Calculated properties

cubic GeTe (Fm-3m); hybrid DFT (HSE06); calculated VBM–CBM gap: 0.54 eV [experiment: GeTe (amorphous): optical gap 0.7 eV (amorphous)]
Ca2PtSe (R-3m), on the lattice of Ba2PtSe; mBJ; calculated VBM–CBM gap: 1.31 eV
BaSb₂O₆ (P-31m, no. 162); hybrid DFT (HSE06); calculated VBM–CBM gap: 4.83 eV
C₁₂H₁₈Fe₃N₄O₁₈ (P-1, no. 2); r2SCAN+U+rVV10; calculated VBM–CBM gap: 1.03 eV